Ag2In6Sn [C2/m] by r²SCAN -> reflectance (λ = 450 nm) 78 %, reflectance (λ = 550 nm) 79 %, reflectance (λ = 633 nm) 80 %, reflectance (λ = 650 nm) 80 %
CrFe6Ge [P4/mmm] by r²SCAN -> reflectance (λ = 450 nm) 56 %, reflectance (λ = 550 nm) 65 %, reflectance (λ = 633 nm) 65 %, reflectance (λ = 650 nm) 64 %
Cr2Al [P-3m1] by r²SCAN -> reflectance (λ = 450 nm) 52 %, reflectance (λ = 550 nm) 52 %, reflectance (λ = 633 nm) 56 %, reflectance (λ = 650 nm) 56 %
Sr8Ag [I4/mmm] by r²SCAN -> reflectance (λ = 450 nm) 55 %, reflectance (λ = 550 nm) 69 %, reflectance (λ = 633 nm) 72 %, reflectance (λ = 650 nm) 72 %
Pd2Au5In [Pbam] by r²SCAN -> reflectance (λ = 450 nm) 52 %, reflectance (λ = 550 nm) 56 %, reflectance (λ = 633 nm) 64 %, reflectance (λ = 650 nm) 66 %
La2Pd4AuSi3 [P-4m2] by r²SCAN -> reflectance (λ = 450 nm) 48 %, reflectance (λ = 550 nm) 46 %, reflectance (λ = 633 nm) 50 %, reflectance (λ = 650 nm) 52 %
TaV4B6 [Cmmm] by r²SCAN -> reflectance (λ = 450 nm) 48 %, reflectance (λ = 550 nm) 51 %, reflectance (λ = 633 nm) 53 %, reflectance (λ = 650 nm) 53 %
La2MnGa6 [Fm-3m] by r²SCAN -> reflectance (λ = 450 nm) 60 %, reflectance (λ = 550 nm) 54 %, reflectance (λ = 633 nm) 57 %, reflectance (λ = 650 nm) 58 %
MgZr2C [R-3m] by r²SCAN -> reflectance (λ = 450 nm) 41 %, reflectance (λ = 550 nm) 54 %, reflectance (λ = 633 nm) 54 %, reflectance (λ = 650 nm) 55 %
Cu2ZnAl [Pmm2] by r²SCAN -> reflectance (λ = 450 nm) 63 %, reflectance (λ = 550 nm) 55 %, reflectance (λ = 633 nm) 42 %, reflectance (λ = 650 nm) 41 %
Ba2Cu3AlGe4 [P-4m2] by r²SCAN -> reflectance (λ = 450 nm) 46 %, reflectance (λ = 550 nm) 42 %, reflectance (λ = 633 nm) 40 %, reflectance (λ = 650 nm) 41 %
Y2Rh2Ga [Immm] by r²SCAN -> reflectance (λ = 450 nm) 45 %, reflectance (λ = 550 nm) 44 %, reflectance (λ = 633 nm) 51 %, reflectance (λ = 650 nm) 51 %